{"compound": "Pb₂FeOsO₆", "space_group": "I4mm, No. 107", "method": "GGA-PBE", "volume of the unit cell (20 atoms) [Å³]": 270.0}
{"compound": "In", "space_group": "Im-3m", "method": "r2SCAN meta-GGA", "cell volume (2 atoms) [Å³]": 53.13, "volume per atom [Å³]": 26.57}